Computed values

According to r2SCAN meta-GGA, CuNb2O6 (Pbcn) has a compliances at 0 K (S11) of 6.70 1/TPa, a compliances at 0 K (S22) of 4.97 1/TPa, a compliances at 0 K (S33) of 6.28 1/TPa, a compliances at 0 K (S12) of -2.33 1/TPa, a compliances at 0 K (S13) of -1.60 1/TPa and a compliances at 0 K (S23) of -1.07 1/TPa.
According to r2SCAN+rVV10, monoclinic Ba2SnAs2 (P2_1/c, monoclinic) has a nearest neighbours (Sn–As) of 2.59 Å and a nearest neighbours (Ba–As) of 3.23 Å.
At the GGA-PBEsol level, tetragonal HgZn4Te5 (I-4m2, tetragonal) (at 8 GPa) shows a volume of 25.8 Å³/atom.
At the r2SCAN meta-GGA level, rhombohedral Ta6Nb (R-3, rhombohedral) shows an energy of formation of 0.00 eV/atom.
At the r2SCAN meta-GGA level, orthorhombic YCu3Te3 (Pnnm, orthorhombic) shows an electron density of states mass of 0.64 m_e, an effective density of conduction states at 300 K of 1.3e+19 per cm³, a distance to the next conduction band of 0.00 eV, a hole mass of 0.39 m_e, a hole density of states mass of 0.49 m_e and an effective density of valence states at 300 K of 8.5e+18 per cm³.
At the HSE06 hybrid DFT level, monoclinic K2BaUSe4 (P2/m, monoclinic) shows a theoretical least direct gap of 2.51 eV.
According to r2SCAN meta-GGA, tetragonal Er2Au2Sn (P4_2/mnm, tetragonal) (remark: 4f moments left out) has a net moment of 0.00 μB/atom.
At the r2SCAN meta-GGA level, BaLu2S4 (Pnma) shows a mean Bader charge (Ba) of 1.48 e, a mean Bader charge (Lu) of 2.01 e and a mean Bader charge (S) of -1.37 e.